Calculated properties

We ran DFT-PBEsol on orthorhombic Ta3Ru4Cu in No. 47 and found that its cell volume V is 118.4 Å³, its number of atoms in the cell is 8 and its volume per atom is 14.80 Å³. We ran DFT-r2SCAN on rock-salt InN in Fm-3m and found that its unit-cell volume (Z = 4) is 100.9 Å³. We ran DFT-PBEsol on Ba2ScTaO6 in P4/mmm and found that its unit-cell volume (10 atoms) is 137.7 Å³. We ran SevenNet-l3i5 (machine-learned potential) on MgCdSn2Se4 in Cmmm and found that its unit cell volume (16 atoms) is 399.4 Å³ and its volume per atom is 24.96 Å³. We ran PET-OMAD-S (machine-learned potential) on tetragonal tungsten trioxide in No. 129 and found that its unit cell volume (Z = 2) is 111.3 Å³. We ran DFT-PBEsol on tetragonal Zr2RuHg in No. 123 and found that its volume of the unit cell (4 atoms) is 75.70 Å³ and its volume per atom is 18.93 Å³. We ran DFT-PBEsol on Sc4P3Se in Pm-3m and found that its unit-cell volume is 147.2 Å³ and its number of atoms in the cell is 8. We ran DFT-PBEsol on NiCdGa in Amm2 and found that its conventional cell volume (Z = 4) is 200.2 Å³.